Calculated properties

Task: estimate the optB86b-vdW result for NaLi5MgTe4 [P21/m].
Answer: V/N 25.2 Å³/atom

Q: What does r²SCAN give for the (110) surface of Mg2SSe [I-42d] (8.2 Å film)?
A: The calculated direct gap E_g,dir is 3.656 eV.

Task: estimate the r²SCAN + SOC result for AlPt2Zr2Sb [No. 122] (remark: The undoped crystal's own electrons and holes change the coefficient by 10 μV/K or more up to 10¹⁸ per cm³ at 900 K, and the second set's often at heavier doping and lower temperature too. Those values hang on the gap, and on giving electrons and holes the same relaxation time. HSE06 gives these bands a gap of 1.33 eV).
Answer: thermoelectric power of the undoped crystal at 600 K -285 μV/K and thermoelectric power of the undoped crystal at 900 K -284 μV/K

Q: What does optB88-vdW give for S [No. 139]?
A: The near-Fermi-level density of states (DOS, window half-width ≈ 0.2 eV) is 0.346 states/eV per atom and the average Fermi velocity is 8.334 10⁵ m/s.

Task: estimate the r²SCAN result for PdNiMg2 [No. 123].
Answer: ħω_p (intraband, unscreened) 6.10 eV, smallest principal Drude plasma energy ħω_p 5.40 eV, lowest plasmon frequency 12.43 eV, localised surface plasmon Q factor (−ε_1/ε_2) for 633 nm light 0.48, solar-weighted absorptance of an optically thick sample 31 % and luminous transmittance of a 10 nm thick film 29 %

Q: What does r²SCAN+rVV10 with HSE06 band edges give for N on Te's site in monoclinic GaTe [C2/m] (site 4i at 0.34 0 0.32)?
A: The trap level E_t − E_v (-/0) is 0.12 eV and the trap depth E_c − E_t (-/0) is 1.56 eV.

Task: estimate the HSE result for a random alloy of Ge0.738Ti0.262O2 [P42/mnm].
Answer: calculated energy band gap 3.55 eV

Task: estimate the r²SCAN+U result for MnZnBaF7 [No. 14].
Answer: V/N 13.3 Å³/atom

Q: What does r²SCAN+U+rVV10 give for Ga2NiCl8 [No. 15] (T = 300 K)?
A: The phonon frequency below which 50% of the heat is carried is 30 1/cm and the phonon frequency below which 90% of the heat is carried is 100 1/cm.

Q: What does r²SCAN+U give for NbTi3O8 [No. 12]?
A: The Ti 3d orbital occupancy per atom is 1.9, the VBM-referenced center of mass of the occupied Ti 3d partial DOS is -5.16 eV, the Nb 4d orbital occupancy per atom is 2.5, the VBM-referenced center of mass of the occupied Nb 4d partial DOS is -6.20 eV, the O 2p orbital occupancy per atom is 4.9 and the VBM-referenced center of mass of the occupied O 2p partial DOS is -4.88 eV.

Task: estimate the r²SCAN result for Co3Mn5 [No. 65].
Answer: formation enthalpy -0.16 eV atom⁻¹

Q: What does r²SCAN+rVV10 give for amorphous Ta43Zr43Y14 oxide (remark: a learned potential made the glass; this method failed its lab check; its conductivities tend to be low)?
A: The harmonic Allen-Feldman heat conductivity at 300 K is 0.825 W/(m·K) and the thermal diffusivity α at 300 K is 0.345 mm²/s.

Q: What does r²SCAN+rVV10 give for Np2CdRb2Se6 [No. 12]?
A: The net magnetization is 0.00 μB per atom.

Q: What does r²SCAN give for Al2Ba3N4 [No. 15]?
A: The elastic constant C44 is 57.8 GPa, the elastic constant C55 is 37.1 GPa, the elastic constant C66 is 40.5 GPa, the elastic constant C15 is -21.7 GPa, the elastic constant C25 is 8.2 GPa and the elastic constant C35 is 0.0 GPa.

Task: estimate the HSE result for VAlO4 [No. 82].
Answer: calculated smallest direct gap 5.18 eV and bandgap calculated with spin–orbit coupling (SOC) 5.01 eV

Q: What does r²SCAN+rVV10 give for BiLa4Sb2 [No. 122]?
A: The Bi 6p orbital occupancy per atom is 3.6, the mean energy of the filled bismuth 6p states measured from the Fermi level is -2.45 eV, the Sb 5s orbital occupancy per atom is 1.5, the mean energy of the filled antimony 5s states measured from the Fermi level is -9.30 eV, the Sb 5p orbital occupancy per atom is 3.6 and the mean energy of the filled antimony 5p states measured from the Fermi level is -2.58 eV.

Q: What does r²SCAN give for Pd2SbO6 [No. 136]?
A: The ρλ along the worst axis is 51.2 ×10⁻¹⁶ Ω m².

Q: What does GGA-PBEsol give for ZrTi2GeN [Cmcm]?
A: The crystallographic density D_x is 6.39 g/cc, the E_compound − E_competing phases is 52 meV per atom and the electronic DOS g(E_F) is 0.40 per eV per atom.

Q: What does HISS give for V2BaO6 [No. 55] (same cell size and shape as BaNb2O6)?
A: The calculated energy band gap is 3.48 eV.

Task: estimate the r²SCAN + SOC result for holes in TeSe2 [R-3m] (remark: The undoped crystal's own electrons and holes change the coefficient by 10 μV/K or more up to 10¹⁹ per cm³ at 300 K, up to 10²⁰ at 600 K and up to 10²⁰ at 900 K, and the second set's often at heavier doping and lower temperature too. Those values, of which some even have their sign reversed, hang on the gap, and on giving electrons and holes the same relaxation time. r2SCAN usually makes a gap too narrow. HSE06 gives these bands a gap of 0.25 eV).
Answer: thermopower at 300 K for a doping level of 1e+18 cm⁻³ 122 μV/K, thermopower at 300 K for a doping level of 1e+19 cm⁻³ 423 μV/K, thermopower at 300 K for a doping level of 1e+20 cm⁻³ 262 μV/K and thermopower at 300 K for a doping level of 1e+21 cm⁻³ 117 μV/K

Q: What does HSE06 + SOC give for mobile holes (h⁺) in TiAl2O5 [No. 36]?
A: The peak relaxation-time-normalized power factor at 300 K is 26 ×10¹⁰ W/(m K² s), the peak relaxation-time-normalized power factor at 600 K is 43 ×10¹⁰ W/(m K² s) and the peak relaxation-time-normalized power factor at 900 K is 49 ×10¹⁰ W/(m K² s).

Task: estimate the GGA-PBEsol result for Sn2Co4CuMn [No. 123] (-0.75% equibiaxial strain in (001)).
Answer: net magnetization 0.66 μB per atom

Q: What does r²SCAN with the gap of HSE06, with independent particles give for ScInTe3 [R3m] (gap: own)?
A: The largest principal value of the long-wavelength refractive index n_∞ is 3.07 and the single-oscillator energy E_0 is 3.5 eV.

Task: estimate the HSE result for 2H-LaBr2 [P63/mmc].
Answer: max. abs. magnetic moment per La atom (within atomic spheres) 0.32 μ_B

Task: estimate the r²SCAN result for IrY3S2 [No. 139].
Answer: sulfur electric field gradient (V_zz) -1.19 ×10²¹ V/m², S quadrupolar asymmetry parameter η_Q 0.00, S NQCC (absolute value) 2.00 MHz and S NQR frequency ν_NQR (highest line) 0.998 MHz

Q: What does r²SCAN give for ZrTi2NiIr2Al3 [Amm2]?
A: The mean interband ε″ (800–2500 nm) is 36.

Task: estimate the r²SCAN result for Mg2Na2IO6 [No. 12].
Answer: formation enthalpy -1.71 eV atom⁻¹

Q: What does r²SCAN give for Ga2Pd2CaSr [No. 164]?
A: The hyperbolic bandwidth is 0.04 eV and the mean interband ε″ (800–2500 nm) is 23.

Task: estimate the r²SCAN+rVV10 result for UH4C8O6 [P-1].
Answer: formation enthalpy -0.98 eV atom⁻¹

Q: What does r²SCAN give for IrBa2O5 [No. 62]?
A: The vibrational Helmholtz energy A_vib at 50 K is 54 meV per atom, the vibrational Helmholtz energy A_vib at 100 K is 51 meV per atom, the vibrational Helmholtz energy A_vib at 200 K is 37 meV per atom, the vibrational Helmholtz energy A_vib at 298 K is 14 meV per atom, the vibrational Helmholtz energy A_vib at 600 K is -93 meV per atom and the vibrational Helmholtz energy A_vib at 1000 K is -292 meV per atom.

Q: What does r²SCAN give for Pd4SrP2 [No. 136]?
A: The superconducting gap Δ is 0.072 meV, the London penetration depth λ_L is 66 nm, the coherence length in the superconducting state is 880 nm, the phonon-enhanced Sommerfeld coefficient is 10 mJ/(K² mol of formula units), the total density of states at E_F (spin up + spin down) is 0.43 per eV per atom and the unscreened plasma frequency is 3.6 eV.

Q: What does r²SCAN give for NiY4S3 [No. 13]?
A: The ε_1 at 633 nm is 1.8 and the ε_2 at 633 nm is 8.3.